{"compound": "Mg3In2B2", "space_group": "R-3m", "system": "spin-orbit: if heavy", "method": "phonons alone in r²SCAN, at 300 K", "phonon-limited resistivity at 300 K in r2SCAN, with any correction for spin-orbit coupling [μΩ cm]": 11.02, "mean free path of electrons at 300 K in r2SCAN, with any correction for spin-orbit coupling [nm]": 11.7}
{"compound": "Nb5Rh4Au", "space_group": "P4/mmm", "method": "r²SCAN", "plasma frequency [eV]": 5.85, "rms Fermi velocity [×10⁵ m/s]": 5.09, "resistivity times mean free path [×10⁻¹⁶ Ω m²]": 7.72, "lowest plasma frequency [eV]": 4.79, "highest plasma frequency [eV]": 6.31, "resistivity times mean free path along best axis [×10⁻¹⁶ Ω m²]": 6.55}
{"compound": "Rb8As2Te", "space_group": "Immm", "method": "r²SCAN+rVV10", "mean Bader charge (Rb) [e]": 0.69, "mean Bader charge (As) [e]": -2.00, "mean Bader charge (Te) [e]": -1.53}
{"compound": "CaCu2F9", "space_group": "P321", "system": "(01-11) surface, ending in half a plane of F over F and F, from the bulk band edges", "method": "r²SCAN", "remark": "The work function lies outside the usual range, so it may be wrong; The electron affinity lies outside the usual range, so it may be wrong", "surface ionization energy [eV]": 9.2}